| crystal | space group | functional | result |
|---|---|---|---|
| Mg3Zr4Al | P4/mmm, no. 123 | HISS | unit cell volume 167.9 Å³; number of atoms in the cell 8 |
| silver niobate | Pnma, no. 62 | r2SCAN | unit cell volume (Z = 4) 244.8 Å³ |
| NaBa4Lu3H6O6 | P21/c, no. 14 | r2SCAN | unit-cell volume 649.6 Å³; number of atoms in the cell 40 |
| platinum monogermanide | P63mc, no. 186 | optB88-vdW | unit-cell volume 74.05 Å³; number of atoms in the cell 4 |
| Zr4AuIn3 | P4/mmm, no. 123 | HSE06 | unit cell volume (8 atoms) 169.8 Å³; volume per atom 21.23 Å³ |
| CLYC (CLYC) | - | r²SCAN+rVV10 | unit cell volume 1120 Å³; number of atoms in the cell 40; volume per atom 28.01 Å³ |
| BaLa2ThO6 | P-3m1 | r2SCAN | volume of the unit cell 169.0 Å³; number of atoms in the cell 10 |
| NaCl-type neptunium arsenide | - | optPBE-vdW | cell volume V 201.6 Å³; number of atoms in the cell 8 |
| Cs2CaH4 | I4/mmm, no. 139 | r2SCAN | unit cell volume 327.1 Å³; number of formula units Z 2; volume per atom 23.37 Å³ |
| La2CuSi2 | C2/m, no. 12 | r2SCAN | cell volume (20 atoms) 456.5 Å³ |
| CoNi2Ga2Ge | Amm2, no. 38 | r2SCAN | volume of the conventional unit cell 164.8 Å³; number of atoms in the cell 12; volume per atom 13.73 Å³ |
| SrZn2P | I-4m2, no. 119 | optB88-vdW | conventional cell volume 180.7 Å³; number of atoms in the cell 8 |
| Cr3CuC | Pm-3m, no. 221 | PBE | unit cell volume 55.56 Å³; number of atoms in the cell 5 |
| nickel disilicide | I4/mmm, no. 139 | r2SCAN | unit cell volume (6 atoms) 75.13 Å³ |
| Ta4RhAu3 | I4/mmm | PET-OMat-S (machine-learned potential) | unit cell volume 273.4 Å³; number of formula units Z 2 |
| Zn4AlSbTe4 | R3m, no. 160 | HSE06+D3 | cell volume V (hexagonal axes) 831.6 Å³; number of atoms in the cell 30 |
| LaLuScCd3 | I4/mmm | PBEsol | unit cell volume 581.5 Å³; number of atoms in the cell 24 |
| scheelite-type calcium molybdate | - | r²SCANh | unit cell volume 309.1 Å³; number of formula units Z 4 |
| YGaN2 | Pbca | r2SCAN | volume of the unit cell 837.1 Å³; number of atoms in the cell 64 |
| CdZn2O3 | Cmc21 | r2SCAN | unit cell volume 314.9 Å³; number of formula units Z 4 |
| CaY2NiO5 | P21/c | r²SCAN+U | volume of the conventional unit cell 459.7 Å³; number of formula units Z 4 |
| Tl2Ba3I8 | Pnma, no. 62 | r²SCAN+rVV10 | volume of the unit cell (52 atoms) 2221 Å³ |
| Ti8Pt3Ag | P4/mmm, no. 123 | r2SCAN | cell volume V 194.8 Å³; number of formula units Z 1; volume per atom 16.23 Å³ |
| WSTe | R3m | r²SCAN+D3(BJ)-ATM | volume of the conventional unit cell (hexagonal axes) 194.7 Å³; number of atoms in the cell 9 |